Compound & Space group & Theory & Result \\
\hline
cubic NaSr4B3N6 & Im-3m, no. 229 & DFT (PBE) & conventional cell volume (Z = 2) 436.0 Å³ \\
Tl2SnTe & I-42d & GAM & conventional cell volume (Z = 4) 726.7 Å³ \\